Crystal, Space group, Method, Result
TiSi2O6, C2/c, PBE, cell volume V (Z = 4) 434.3 Å³
BiCaLi, F-43m, r²SCAN+rVV10, cell volume V 371.9 Å³; number of formula units Z 4; volume per atom 30.99 Å³
In5AlN4As2, Cm, PET-OMAD-S (machine-learned potential), cell volume V 437.9 Å³; number of formula units Z 2
Ni5Fe3, Cmmm, EAM (force field), cell volume V 179.2 Å³; number of atoms in the cell 16; volume per atom 11.20 Å³
KTaTe2, P21/m, r²SCAN+rVV10, cell volume V (8 atoms) 222.5 Å³
Sr2MnReO6, C2/m, r²SCAN+U, cell volume V (Z = 2) 255.4 Å³; volume per atom 12.77 Å³
nitryl fluoride, Fmm2, r²SCAN+rVV10, cell volume V 209.0 Å³; number of atoms in the cell 16
W(PO4)F, C2/c, r²SCAN+U, cell volume V 377.2 Å³; number of atoms in the cell 28
NbBaKO4, P4/nmm, r2SCAN, cell volume V (Z = 2) 220.6 Å³
NiLiNa2F6, I4/mmm, r²SCAN+U, cell volume V 218.2 Å³; number of atoms in the cell 20
Ruddlesden-Popper dibarium stannate, -, MS1, cell volume V (Z = 2) 232.5 Å³
Cu2SiSe3, Cc, PBEsol, cell volume V (Z = 4) 486.1 Å³; volume per atom 20.26 Å³
Nb4TiZrSi12, P2, PET-MAD-S 1.6 (machine-learned potential), cell volume V 264.5 Å³; number of formula units Z 1
ordered VMn2Ge0.5Si0.5, P4/mmm, PBEsol, cell volume V (8 atoms) 90.59 Å³
Nb9Ta2, C2/m, PET-OMat-S (machine-learned potential), cell volume V (Z = 2) 402.5 Å³
Na2CdSiSeS3, P2, PBEsol, cell volume V 337.6 Å³; number of formula units Z 2
Sc2Se2Te, R-3m, r²SCAN+rVV10, cell volume V (hexagonal axes) 395.2 Å³; number of atoms in the cell 15
Ga4Pt3NiLa2, P-4m2, r2SCAN, cell volume V (10 atoms) 191.1 Å³; volume per atom 19.11 Å³
Ga2Fe6C, P4/mmm, HSE06, cell volume V (9 atoms) 109.9 Å³
MnLa2CoO6, R-3, r2SCAN, "cell volume V (hexagonal axes, 30 atoms) 348.0 Å³"
Ag4Cd, Immm, PET-MAD-S 1.6 (machine-learned potential), cell volume V (10 atoms) 180.1 Å³
Ge2Si7C, R3m, LDA, "cell volume V (hexagonal axes, 30 atoms) 539.6 Å³"
Zn2SrGeSi, I4mm, PET-OMat-S (machine-learned potential), cell volume V 202.6 Å³; number of atoms in the cell 10
GeSi9, R3m, PBE, cell volume V (hexagonal axes) 621.6 Å³; number of formula units Z 3